Q: What does r2SCAN+rVV10 give for BaAgSb (10-12)/hexagonal MoTe2 (0001), coincidence cell 2?
A: The ideal work of separation is 0.540 J/m², the shortest nearest-neighbor distance across the interface is 2.98 angstrom and the interface dipole (ID) is -0.585 eV.